DFT results

- ordered In0.6Ga0.4As0.2Sb0.8 in R3m, No. 160: GGA-PBEsol lowest optical phonon at the zone centre (negative if imaginary) 26.99 cm⁻¹
- C9H14Br4 in P-1, No. 2: r2SCAN+rVV10 distance to the next valence band 0.01 eV
- C22H27CoO6Ti in P1, No. 1: r2SCAN+rVV10 shifted to the HSE06 gap refractive index at 589 nm (at 28° from c) 1.78, refractive index at 589 nm (at 37° from a) 1.82, refractive index at 589 nm (at 53° from b) 1.85
- HfAg2 in P4/nmm, No. 129: GGA-PBEsol (remark: doubtful) density of states within about 0.2 eV of the Fermi level 0.269 states/eV per atom
- Cs4Tc6S13 in C2/c: r2SCAN+rVV10 energy above hull 0.0 meV/atom, cohesive energy 4.60 eV/atom, density 4.48 g/cm³
- La3Si6N11 in P4bm: r2SCAN meta-GGA rms displacement along one axis at 0 K (La) 0.032 Å, rms displacement along one axis at 0 K (Si) 0.038 Å, rms displacement along one axis at 0 K (N) 0.052 Å
- TbMnGe in Pnma: r2SCAN meta-GGA formation energy -0.7 eV/atom
- Ti3CuO in Cmcm, (001) surface, ending in TiCu over Ti: r2SCAN meta-GGA work function 4.0 eV
- Ni3Co4Al in P4/mmm, No. 123, in the unit cell of Ti3Co4Al: PBEsol+DMFT largest lasting moment of a d shell in the paramagnet 1.451 μB, largest instantaneous moment of a d shell 1.795 μB, mass enhancement of the quasiparticles 5.048
- CuAuGa in I4mm, No. 107: r2SCAN meta-GGA permittivity at 633 nm (ε1) -18, permittivity at 633 nm (ε2) 10
- 3R-Ta2CS2: DFT-LDA theoretical band gap 0.0 eV
- FeCo2InC in P4/mmm, No. 123: r2SCAN meta-GGA field gradient Vzz (In) 0.16 ×10²¹ V/m², field gradient's asymmetry (In) 0.00, quadrupole coupling size (In) 2.90 MHz, highest NQR line (In) 0.484 MHz, field gradient Vzz (C) -0.34 ×10²¹ V/m², field gradient's asymmetry (C) 0.00
- Ba2ZnAs2 in Ibam, No. 72: ensemble Monte Carlo (on r2SCAN's valleys corrected by HSE06) mean velocity of electrons over their first 50 nm at 100 kV/cm 0.40 10⁷ cm/s, drift velocity of electrons at 100 kV/cm 0.41 10⁷ cm/s
- Ga4C3 in R-3m, No. 166: r2SCAN meta-GGA lowest optical phonon at the zone centre (negative if imaginary) 99.95 cm⁻¹
- InOCl on antimonene: r2SCAN+rVV10 binding energy 9.01 meV/Å², spacing 3.60 Å, interface dipole 0.0657 eV
- SrIrF6 in C2/m, No. 12: HSE06 hybrid DFT theoretical band gap 2.2 eV
- C16H21N3 in Cc: HSE06 hybrid DFT theoretical least direct gap 4.34 eV, theoretical band gap with spin-orbit coupling 4.30 eV
- C15H12Br2N2O3 in Cc, No. 9, Cl replacing O, position 4a, x/a = 0.22, y/b = 0.09, z/c = 0.71: r2SCAN+rVV10 with HSE06 band edges zero phonon line (hole capture at charge 0) 1.71 eV, relaxation energy (hole capture at charge 0) 0.33 eV, mean phonon energy (hole capture at charge 0) 151 meV, emission peak if radiative (hole capture at charge 0) 1.38 eV, emission width at 300 K (hole capture at charge 0) 0.53 eV
- ZrFe4Ga8 in I4/mmm: r2SCAN meta-GGA states at the Fermi level 0.43 per eV per atom
- CaLaCrVO6 in Pc, No. 7: r2SCAN+U field gradient Vzz (V) 7.30 ×10²¹ V/m², field gradient's asymmetry (V) 0.18, quadrupole coupling size (V) 9.17 MHz, highest NQR line (V) 1.96 MHz
- Pb3ZrTi2O9 in P4/mmm, No. 123, under an applied pressure of 1.5 GPa: r2SCAN meta-GGA volume 13 Å³/atom
- Be2TeO in P-4m2: r2SCAN meta-GGA (remark: doubtful: the cell and its end members may not have kept one structure) energy of mixing from BeTe and BeO in the F-43m structure 757.0 meV/atom
- a-Ni–W–B (50 at.% Ni, 28 at.% W and 22 at.% B): r2SCAN meta-GGA (remark: a learned potential made the glass; this method failed its lab check) total thermal conductivity (100 K) 2.01 W/(m K), total thermal conductivity (150 K) 2.86 W/(m K), total thermal conductivity (200 K) 3.66 W/(m K), total thermal conductivity (250 K) 4.44 W/(m K), total thermal conductivity (400 K) 6.76 W/(m K), total thermal conductivity (500 K) 8.32 W/(m K)
- Fm-3m TiN(100) on Pnnm RuAs2(101): r2SCAN+rVV10 with HSE06 band edges (remark: this method failed a lab check: a barrier's change between two metals on one substrate) electron barrier 0.113 eV, hole barrier 0.885 eV